When rhombohedral Ga2PSb (R3m) is calculated with PET-MAD-S 1.6 (machine-learned potential), the unit cell volume (hexagonal axes) is 293.2 Å³, the number of formula units Z is 3 and the volume per atom is 24.43 Å³.
We ran r2SCAN on ScNbC2 (P4/mmm) and found that its unit cell volume (Z = 1) is 46.73 Å³ and its volume per atom is 11.68 Å³.
We ran PBEsol on rhombohedral Zr5ReOs4 (R-3m) and found that its cell volume V (hexagonal axes) is 514.8 Å³, its number of formula units Z is 3 and its volume per atom is 17.16 Å³.
When Cs3MgF5 (I4/mcm) is calculated with r2SCAN, the unit cell volume (Z = 4) is 801.4 Å³.
We ran r2SCAN on trigonal Ag4Cu5Al3 (P3m1) and found that its unit cell volume (12 atoms) is 170.4 Å³ and its volume per atom is 14.20 Å³.
We ran PET-OMat-S (machine-learned potential) on orthorhombic Y2RuCoZn (Imm2) and found that its cell volume V is 192.9 Å³ and its number of formula units Z is 2.
When trigonal Ag3PdGaO4 (P31m) is calculated with r2SCAN, the unit cell volume (27 atoms) is 355.6 Å³ and the volume per atom is 13.17 Å³.
When RbAg2AuSe2 (C2/m) is calculated with PET-OMat-S (machine-learned potential), the unit cell volume is 396.0 Å³ and the number of formula units Z is 2.
We ran PBE on rhombohedral ZnGeN2 (zinc germanium dinitride) (R-3m) and found that its unit cell volume (hexagonal axes) is 120.0 Å³ and its number of atoms in the cell is 12.
When cubic BaBiO3 (barium bismuth oxide) (Pm-3m) is calculated with PET-OMat-S (machine-learned potential), the unit-cell volume is 86.81 Å³ and the number of formula units Z is 1.
We ran SevenNet-l3i5 (machine-learned potential) on cubic LiRuNiGa (F-43m) and found that its cell volume V is 201.7 Å³, its number of atoms in the cell is 16 and its volume per atom is 12.61 Å³.
When trigonal VTa5C6 (P-3m1) is calculated with r2SCAN, the cell volume is 129.3 Å³ and the number of formula units Z is 1.
We ran LDA on Pb2HgS3 (Cmcm) and found that its unit cell volume (Z = 4) is 553.5 Å³.
We ran PBEsol on cubic ordered Ti0.5Zr0.5Zn (Fm-3m) and found that its conventional cell volume is 262.6 Å³ and its number of atoms in the cell is 16.
We ran r2SCAN+rVV10 on trigonal RbNaGe2As2 (P3m1) and found that its volume of the conventional unit cell is 154.3 Å³ and its number of formula units Z is 1.
When tetragonal Co8Ru (I4/mmm) is calculated with r2SCAN+rVV10, the unit cell volume (Z = 2) is 201.6 Å³ and the volume per atom is 11.20 Å³.
When Sr2Fe3O3Se2 (Pbam) is calculated with r2SCAN, the volume of the conventional unit cell (20 atoms) is 316.8 Å³.
We ran PBE+D3(BJ) on hexagonal ordered AlSe0.5S0.5 (P-6m2) and found that its volume of the unit cell (8 atoms) is 183.6 Å³.
When triclinic Hf2MoO6 (P-1) is calculated with r2SCAN+U, the unit cell volume (Z = 1) is 100.6 Å³.
We ran PET-OMat-S (machine-learned potential) on orthorhombic Zr2Ru3NiSi2Ge (Amm2) and found that its unit cell volume is 275.5 Å³ and its number of formula units Z is 2.
We ran PET-MAD-S 1.6 (machine-learned potential) on trigonal InGaAl2N4 (P3m1) and found that its unit cell volume is 95.24 Å³, its number of atoms in the cell is 8 and its volume per atom is 11.91 Å³.
We ran PBE on hexagonal Tb3Co8Sn4 (P63mc) and found that its unit cell volume (30 atoms) is 513.3 Å³.
We ran PET-OMAD-S (machine-learned potential) on rhombohedral Zr3C2 (R-3c) and found that its cell volume (hexagonal axes, Z = 6) is 452.1 Å³.
We ran HSE12 on monoclinic BaSrAg4S4 (C2/m) and found that its volume of the conventional unit cell is 467.0 Å³ and its number of formula units Z is 2.
When Mg4Te3Se (Pmm2) is calculated with r2SCAN+rVV10, the unit-cell volume is 251.1 Å³ and the number of formula units Z is 1.
We ran r2SCAN+rVV10 on MgGa2Te4 (Pc) and found that its conventional cell volume (Z = 2) is 446.6 Å³.
When triclinic Ca2BrCl7 (P1) is calculated with PET-MAD-S 1.6 (machine-learned potential), the unit cell volume is 270.6 Å³, the number of formula units Z is 1 and the volume per atom is 27.06 Å³.
We ran GFN1-xTB (tight binding) on rhombohedral SnSiGe2 (R3m) and found that its volume of the unit cell (hexagonal axes) is 304.2 Å³ and its number of formula units Z is 3.
We ran r2SCAN+U on orthorhombic MnMo2O4 (Cmcm) and found that its cell volume V is 318.4 Å³ and its number of formula units Z is 4.
When monoclinic ZrP2S6 (C2/m) is calculated with r2SCAN+rVV10, the unit cell volume is 442.8 Å³, the number of formula units Z is 2 and the volume per atom is 24.60 Å³.
We ran PBEsol on LaAl (P21/m) and found that its unit cell volume is 112.7 Å³ and its number of formula units Z is 2.
When Lu3Bi3Al2N (Fmm2) is calculated with PBEsol, the conventional cell volume (36 atoms) is 886.6 Å³.